DFT results

Formula  Symmetry  Functional  Result
Heusler Rh2MnGe  #225  vdW-DF2  cell volume (Z = 4) 242.9 Å³
LiNbO3-type zinc metatitanate  #161  rigid-ion Morse (force field)  volume of the conventional unit cell (hexagonal axes, Z = 6) 303.4 Å³
hexagonal Mo2Si  #189  r2SCAN meta-GGA  cell volume 130.9 Å³; number of formula units Z 3
rhombohedral SrBi2In2O7  #155  r2SCAN meta-GGA  volume of the conventional unit cell (hexagonal axes, Z = 3) 697.3 Å³
trigonal Ge2Ga2Te5  #164  rev-vdW-DF2  unit cell volume (9 atoms) 243.0 Å³; volume per atom 27.00 Å³
simple cubic bismuth  -  DFT-LDA  cell volume V 32.49 Å³; number of atoms in the cell 1
hexagonal HgCu  #187  DFT (PBEsol)  cell volume V (2 atoms) 32.84 Å³; volume per atom 16.42 Å³
GaAlSb2  P-4m2  r2SCAN meta-GGA  cell volume V (4 atoms) 116.7 Å³
CsBH4  F-43m  SCAN+rVV10  conventional cell volume 377.1 Å³; number of formula units Z 4
monoclinic Pb(IO3)2 (lead iodate)  #4  r2SCAN+rVV10  conventional cell volume (18 atoms) 279.4 Å³
cubic Pd3Al  #221  EAM (force field)  volume of the unit cell 60.63 Å³; number of atoms in the cell 4
monoclinic CsGaSe2  #15  HSE06 hybrid DFT  conventional cell volume 576.3 Å³; number of formula units Z 4
Co2PtNi5  P4/mmm  SevenNet-l3i5 (machine-learned potential)  unit cell volume 91.83 Å³; number of formula units Z 1
Zr4PtAg  P4/mmm  r2SCAN meta-GGA  unit cell volume 124.2 Å³; number of formula units Z 1
rhombohedral Ga8B9N9Se8  #166  r2SCAN+rVV10  volume of the unit cell (hexagonal axes, Z = 6) 3362 Å³
trigonal B2NP  #156  DFT (PBE)  cell volume 35.48 Å³; number of atoms in the cell 4; volume per atom 8.869 Å³